DFT results

r2SCAN+rVV10 run on monoclinic CrAsSe4 [C2/m, no. 12] finished: % change in a per 1% change in cell volume = 0.87, relative change in lattice constant b (%) for a volume expansion of 1% = -0.17, percent change in lattice parameter c per 1% change in volume = 0.01
r2SCAN meta-GGA run on orthorhombic SrPdIn4 [Cmcm, no. 63] finished: % change in a per 1% change in cell volume = 0.27, relative change in lattice constant b (%) for a volume expansion of 1% = 0.33, percent change in lattice parameter c per 1% change in volume = 0.40
r2SCAN meta-GGA run on tetragonal Bi4Ti3O12 finished: % change in a per 1% change in cell volume = 0.20, percent change in lattice parameter c per 1% change in volume = 0.59
r2SCAN meta-GGA run on HoCoC2 [Amm2] finished: % change in a per 1% change in cell volume = 0.56, relative change in lattice constant b (%) for a volume expansion of 1% = 0.20, percent change in lattice parameter c per 1% change in volume = 0.23
r2SCAN meta-GGA run on hexagonal SrAgP [P63/mmc, no. 194] finished: % change in a per 1% change in cell volume = 0.23, percent change in lattice parameter c per 1% change in volume = 0.54
r2SCAN meta-GGA run on TaAs2 [C2/m] finished: % change in a per 1% change in cell volume = 0.28, relative change in lattice constant b (%) for a volume expansion of 1% = 0.42, percent change in lattice parameter c per 1% change in volume = 0.32
r2SCAN meta-GGA run on hexagonal Y2PtSi3 [P6/mmm, no. 191] finished: % change in a per 1% change in cell volume = 0.23, percent change in lattice parameter c per 1% change in volume = 0.54
r2SCAN meta-GGA run on tetragonal BaAg2GeS4 [I-42m, no. 121] finished: % change in a per 1% change in cell volume = 0.15, percent change in lattice parameter c per 1% change in volume = 0.70
r2SCAN meta-GGA run on orthorhombic Mg2(SeO3)F2 [Pnma, no. 62] finished: % change in a per 1% change in cell volume = 0.33, relative change in lattice constant b (%) for a volume expansion of 1% = 0.22, percent change in lattice parameter c per 1% change in volume = 0.45
r2SCAN+rVV10 run on WMoS4 [P-6m2] finished: % change in a per 1% change in cell volume = 0.10, percent change in lattice parameter c per 1% change in volume = 0.80
r2SCAN+rVV10 run on orthorhombic Te2SO7 [Pmn21, no. 31] finished: % change in a per 1% change in cell volume = 0.06, relative change in lattice constant b (%) for a volume expansion of 1% = 0.44, percent change in lattice parameter c per 1% change in volume = 0.50
r2SCAN meta-GGA run on Ba2Ge [Pnma] finished: % change in a per 1% change in cell volume = 0.45, relative change in lattice constant b (%) for a volume expansion of 1% = 0.32, percent change in lattice parameter c per 1% change in volume = 0.24
r2SCAN meta-GGA run on orthorhombic SrCeO3 [Pnma, no. 62] finished: % change in a per 1% change in cell volume = 0.29, relative change in lattice constant b (%) for a volume expansion of 1% = 0.38, percent change in lattice parameter c per 1% change in volume = 0.32
r2SCAN meta-GGA run on hexagonal Ba4Nb2O9 [P63/m, no. 176] finished: % change in a per 1% change in cell volume = 0.25, percent change in lattice parameter c per 1% change in volume = 0.51
r2SCAN meta-GGA run on tetragonal MnGa2S4 [I-4, no. 82] finished: % change in a per 1% change in cell volume = 0.38, percent change in lattice parameter c per 1% change in volume = 0.23
r2SCAN meta-GGA run on epsilon-Ni3N finished: % change in a per 1% change in cell volume = 0.34, percent change in lattice parameter c per 1% change in volume = 0.33
r2SCAN meta-GGA run on rhombohedral Ba3Lu4O9 [R3, no. 146] finished: % change in a per 1% change in cell volume = 0.33, percent change in lattice parameter c per 1% change in volume = 0.35
r2SCAN meta-GGA run on Ba3V4O13 [C2/c] finished: % change in a per 1% change in cell volume = 0.03, relative change in lattice constant b (%) for a volume expansion of 1% = 0.26, percent change in lattice parameter c per 1% change in volume = 0.39
r2SCAN meta-GGA run on orthorhombic LiY2Ti2O5S2 [Immm, no. 71] finished: % change in a per 1% change in cell volume = 0.31, relative change in lattice constant b (%) for a volume expansion of 1% = 0.22, percent change in lattice parameter c per 1% change in volume = 0.47
r2SCAN meta-GGA run on tetragonal HfCo2Si2 [I4/mmm, no. 139] finished: % change in a per 1% change in cell volume = 0.34, percent change in lattice parameter c per 1% change in volume = 0.31
r2SCAN meta-GGA run on tetragonal Ca5Ge3 [I4/mcm, no. 140] finished: % change in a per 1% change in cell volume = 0.27, percent change in lattice parameter c per 1% change in volume = 0.46
r2SCAN+rVV10 run on MgCdTe2 [P-4m2] finished: % change in a per 1% change in cell volume = 0.32, percent change in lattice parameter c per 1% change in volume = 0.35
r2SCAN meta-GGA run on monoclinic GdTaO4 [P2/c, no. 13] finished: % change in a per 1% change in cell volume = 0.23, relative change in lattice constant b (%) for a volume expansion of 1% = 0.54, percent change in lattice parameter c per 1% change in volume = 0.23
r2SCAN meta-GGA run on rhombohedral MgHfO3 [R3c, no. 161] finished: % change in a per 1% change in cell volume = 0.30, percent change in lattice parameter c per 1% change in volume = 0.40
r2SCAN meta-GGA run on orthorhombic SrMg2Au [Cmcm, no. 63] finished: % change in a per 1% change in cell volume = 0.23, relative change in lattice constant b (%) for a volume expansion of 1% = 0.52, percent change in lattice parameter c per 1% change in volume = 0.26
r2SCAN+rVV10 run on γ-InSe [R3m] finished: % change in a per 1% change in cell volume = 0.18, percent change in lattice parameter c per 1% change in volume = 0.63
r2SCAN+rVV10 run on orthorhombic CuGeO3 finished: % change in a per 1% change in cell volume = 0.84, relative change in lattice constant b (%) for a volume expansion of 1% = 0.04, percent change in lattice parameter c per 1% change in volume = 0.12